Calculations on Lu$_2$HfS$_5$ (space group C2/m, monoclinic) with r2SCAN+rVV10 yield a cell volume V of 381.0 Å³, a number of formula units Z of 2 and a volume per atom of 23.81 Å³.